Calculated properties

| formula | space group | case | method | theoretical bandgap energy [eV] |
|---|---|---|---|---|
| In3GaSe4 | R3m | +3% biaxial strain in the (0001) plane, other dimensions held | evGW0@r²SCAN | 0.79 |
| CsPd(SO4)2 | P-1 | - | HSE06 hybrid DFT | 1.25 |
| NaAl2S3I | Cm | - | HSE06 hybrid DFT | 3.40 |
| Ba2HCl2F | P4/nmm | - | HSE06 hybrid DFT | 4.87 |
| Ba-Pt-Zn compound BaPtZn2 | R3m | - | r2SCAN meta-GGA | 0.00 |
| Au-Ag-Sn-Bi compound Au3Ag6Sn2Bi | P3m1 | - | HSE06 hybrid DFT | 0.00 |
| tantalum titanium tungsten carbide (Ta2TiWC2) | P3m1 | - | HSE06 hybrid DFT | 0.00 |
| Cs-Au-Bi compound Cs2AuBi | Cmcm | +3% biaxial strain in the (100) plane | GAM | 0.46 |